Computed values

Formula, Symmetry, Method, Result
tetragonal Ca2Al3As3, P4mm, SevenNet-0 (machine-learned potential), cell volume 169.8 Å³; number of formula units Z 1; volume per atom 21.22 Å³
trigonal SiGe, P3m1, Tersoff (force field), unit-cell volume 170.2 Å³; number of formula units Z 4
orthorhombic CaIn2S4, Pnma, r2SCAN+rVV10, volume of the unit cell 689.6 Å³; number of atoms in the cell 28; volume per atom 24.63 Å³
orthorhombic Li2CP2, Fmmm, PBEsol, volume of the conventional unit cell (20 atoms) 470.4 Å³
tetragonal SrMg2PtIn, I4mm, r2SCAN, volume of the unit cell (Z = 2) 247.4 Å³
LaSc3N4, P-6m2, MS2, unit cell volume (8 atoms) 125.5 Å³
SbTe5, P2/m, r2SCAN+rVV10, volume of the conventional unit cell (6 atoms) 190.1 Å³; volume per atom 31.68 Å³
tetragonal In2Al2SbAs3, P-4m2, vdW-DF3-opt2, volume of the unit cell 218.6 Å³; number of atoms in the cell 8; volume per atom 27.33 Å³
Nb3AlC2N2, P3m1, SG4, cell volume 101.7 Å³; number of formula units Z 1; volume per atom 12.71 Å³
monoclinic SiClF3, P2_1, vdW-DF2, cell volume (10 atoms) 190.3 Å³
tetragonal NbVRu2, P4/mmm, LDA, conventional cell volume (Z = 1) 56.81 Å³
orthorhombic Mg6SiSn, Amm2, PET-MAD-S 1.6 (machine-learned potential), unit cell volume 338.7 Å³; number of atoms in the cell 16
orthorhombic TiSiO4, C222_1, r2SCAN, unit-cell volume (Z = 4) 491.1 Å³
orthorhombic Hf3MoZr2C2N4, Amm2, PBEsol, unit-cell volume 278.1 Å³; number of atoms in the cell 24
Zn16PbSn8Si7P32, P-4, r2SCANh, unit cell volume (Z = 1) 1340 Å³
rhombohedral Na2SrPbCl6, R3, PBEsol, "unit cell volume (hexagonal axes, 30 atoms) 844.6 Å³"